ordered ZnSe0.75S0.25 (11-20) surface (space group R3m, #160); the study of adsorption in HSE06 (starting from r2SCAN's structures); CO adsorption energy (HSE06) -0.23 eV